Calculated properties

ScFeGe in P-62m was studied in r2SCAN, where its bulk modulus equals 111 GPa.

Al$_{4}$PN$_{3}$ in #160 was studied in PET-OMat-S (machine-learned potential), where its bulk modulus equals 140 GPa.

EuTa$_{4}$C$_{3}$N$_{2}$ in #166 was studied in r2SCAN, where its bulk modulus equals 277 GPa.

Within r2SCAN, La$_{2}$CuAgSb$_{4}$ in #115 is found to have a bulk modulus of 67 GPa.

Within PBEsol, frohbergite (FeTe$_{2}$) is found to have a bulk modulus of 112 GPa.

Ga2Zr3N4 in R-3m was studied in PBE, where its bulk modulus equals 95 GPa.